First-principles data

* Ba6Mg7H26 [Immm]: DFT-r2SCAN shear modulus 27.4 GPa, Young's modulus E 66.8 GPa, Poisson's ratio (μ) 0.22, density 3.31 g/cm³, bulk modulus of elasticity 39.1 GPa, universal anisotropy index (5G_V/GR + KV/KR − 6) 0.80
* NbC(100)/KTaO3(110) contact: r2SCAN+rVV10 with HSE06 band edges (remark: this method failed a lab check: a barrier's change between two metals on one substrate) electron injection barrier -0.253 eV, hole injection barrier 3.68 eV
* AgCuGa2Te2Se2 [C2]: r2SCAN+rVV10 formation energy per atom -0.40 eV atom⁻¹
* Cs2RuO4 [Pnma]: r2SCAN shifted to the HSE06 gap calculated absorption edge offset above Eg 0.02 eV, photon energy hν at the 10 per micron onset of direct absorption 3.54 eV, α_dir(589 nm) 0.00 per μm, limiting efficiency of a 0.5-micrometre-thick solar cell based on the direct absorption spectrum 4.7 %
* CsRb3Pt2Bi2Sb2 [Amm2], periodic 1/1 multilayer: DFT-HSE06 average bond length from Sb to its 3 closest atoms 2.700 angstrom
* Ag2CuMgF6 [P21/c]: DFT-HSE06 calculated minimum direct band gap 3.91 eV
* strontium magnesium zirconium sulfide (Sr2MgZrS5) [Cmc21]: DFT-r2SCAN (remark: signs depend on the cell's orientation) electro-optic coefficient r51 4.60 pm/V, electro-optic coefficient r33 2.63 pm/V, electro-optic coefficient r23 1.48 pm/V, electro-optic coefficient r13 0.84 pm/V, electro-optic coefficient r42 0.20 pm/V
* gallium trifluoride [R-3c], Va_F: DD-RSH-CAM ε(1-/1+) − Ev 9.38 eV, Ec − ε(1-/1+) 2.70 eV
* dicopper tin trisulfide [Cmc21]: DFT-r2SCAN elastic tensor component C11 119 GPa, elastic tensor component C12 55.1 GPa, elastic tensor component C13 43.2 GPa, elastic tensor component C22 114 GPa, elastic tensor component C23 46.0 GPa, elastic tensor component C33 143 GPa
* intermetallic Sr2Ag2Sn [P4/mbm]: DFT-r2SCAN ρλ figure of merit along the worst transport axis 36.0 ×10⁻¹⁶ Ω m²
* copper magnesium tin telluride (Cu2MgSnTe4) [I-4], Sb_Sn, defect formation energy minimized over growth conditions: r2SCAN+rVV10 with HSE06 band edges formation energy E_f of the defect with charge +1 for a Fermi level at the top of the valence band 0.38 eV, formation energy E_f of the defect with charge 0 for a Fermi level at the top of the valence band 0.70 eV, formation energy E_f of the defect with charge -1 for a Fermi level at the top of the valence band 1.43 eV
* intermetallic LuNiAl4 [Cmcm]: DFT-r2SCAN ρλ figure of merit along the worst transport axis 36.4 ×10⁻¹⁶ Ω m²
* C12H12ClCuN4O4S4 [P-1]: r2SCAN+rVV10 Cl quadrupolar coupling magnitude 0.495 MHz, highest-frequency Cl NQR line 0.263 MHz
* R-3m RbSmS2(0001) on P-3m1 Mg3Nb6O11(10-10): r2SCAN+rVV10 work of separation 0.389 J/m2, closest atomic contact across the interface 2.78 angstrom, interface dipole Δ -1.56 eV
* Na4CaCd3Zr2O10 [P1]: DFT-HSE06 calculated minimum direct band gap 3.77 eV, density 5.25 g/cm³, decomposition energy (negative if stable) 25 meV per atom
* intermetallic Cu5Au2Al2 [C2/m]: DFT-r2SCAN ⟨V_Bader⟩(Cu) 13.2 Å^3, ⟨V_Bader⟩(Au) 21.3 Å^3, ⟨V_Bader⟩(Al) 7.7 Å^3
* Sr2Bi2Ti2OF2 [I4/mmm], dilute N_O: DFT-r2SCAN enthalpy of solution at saturation 0.61 eV, solute relaxation volume -0.9 Å³ per solute atom
* diamond-cubic Ge [Fd-3m], C on Ge's site: DFT-HSE06 total magnetisation (charge state 0) 0 μ_B
* LaIr3AuB [P6/mmm]: DFT-r2SCAN reflectance at 450 nm 48 %, reflectance at 550 nm 46 %, reflectance at 633 nm 55 %, reflectance at 650 nm 57 %
* strontium indium oxide (Sr2In2O5) [C2/m], (100) facet, 19.2 Å thick film: DFT-r2SCAN surface electron affinity χ 2.23 eV
* intermetallic ZrIrCoAl [F-43m], -1.2% equibiaxial strain in (001): vdW-DF-cx atomic volume 14.7 Å³ per atom
* intermetallic La2ZrFe9 [R-3m]: DFT-r2SCAN Zr quadrupolar coupling magnitude 34.7 MHz, highest-frequency Zr NQR line 10.4 MHz
* rubidium tantalum niobium sulfide (Rb2TaNbS6) [Imm2]: DFT-r2SCAN orientationally averaged effective hole mass (harmonic average) 0.958 m₀, Voigt–Reuss–Hill shear modulus 8.59 GPa, Hill-averaged Young's modulus 23.15 GPa, Hill-averaged Poisson ratio 0.347, longitudinal wave speed cL in a polycrystal 3.086 km s⁻¹, polycrystalline shear wave velocity 1.493 km s⁻¹
* KAg5F8 [P1]: DFT-r2SCAN occupation n_3p per K atom 6.0, occupied K 3p band center relative to the valence band maximum -12.17 eV, occupation n_4d per Ag atom 9.7, occupied Ag 4d band center relative to the valence band maximum -1.92 eV, occupation n_2p per F atom 5.7, occupied F 2p band center relative to the valence band maximum -3.97 eV
* intermetallic La5Ag4Sn [P4/mmm]: DFT-r2SCAN formation energy per atom -0.37 eV atom⁻¹
* β-gallium(III) oxide, (Zn_Ga + Ca_Ga) complex: DFT-HSE06 Eb (Fermi energy at mid-gap, positive means attraction) -0.40 eV, Eb (Fermi energy at the conduction band edge, positive means attraction) -0.40 eV, Eb (neutral defects, positive means attraction) 0.39 eV
* magnesium cadmium sulfide (MgCd4S5) [R3m], Va_Cd, at (0, 0, 0.8) on Wyckoff site 3a, growth optimized to form this defect: r2SCAN+rVV10 with HSE06 band edges (remark: further charges may be stable) formation energy (EF = Eg/2) 2.10 eV
* Cu3AsS4 [Pmn21], (120) surface: DFT-r2SCAN specific surface energy 0.28 J/m2
* intermetallic TiIr5 [Cmmm]: r2SCAN-L (remark: doubtful: it includes the strain energy of another functional's geometry) formation energy per atom -0.46 eV atom⁻¹
* BaSrGaGeN [P21/m]: r2SCAN + spin-orbit coupling (remark: The undoped crystal's own electrons and holes change the coefficient by 10 μV/K or more up to 10¹⁹ per cm³ at 300 K, up to 10²⁰ at 600 K and up to 10²⁰ at 900 K, and the second set's often at heavier doping and lower temperature too. Those values hang on the gap, and on giving electrons and holes the same relaxation time. r2SCAN usually makes a gap too narrow. HSE06 gives these bands a gap of 0.37 eV) intrinsic thermopower along the third most conductive direction at 300 K -174 μV K⁻¹, intrinsic thermopower along the third most conductive direction at 600 K -176 μV K⁻¹, intrinsic thermopower along the third most conductive direction at 900 K -182 μV K⁻¹
* Ba2Ta5Nb9WO32 [P1]: DFT-r2SCAN shear modulus 72 GPa, Young's modulus E 185 GPa
* lithium tantalum oxide (Li8Ta2O9) [P-1], Mg_Li, lattice site 2i, frac. coords [0.29, 0.63, 0.05]: r2SCAN with HSE06 band edges (remark: further charges may be stable) zero-phonon line for hole capture in charge state 0 4.77 eV, relaxation energy for hole capture in charge state 0 0.98 eV, average phonon energy for hole capture in charge state 0 90 meV, lower-bound estimate of the Huang–Rhys parameter S for hole trapping in charge state 0 10.9, classical barrier height Eb for nonradiative h⁺ capture at q = 0 3.67 eV, Eem (radiative h⁺ capture, initial charge 0) 3.79 eV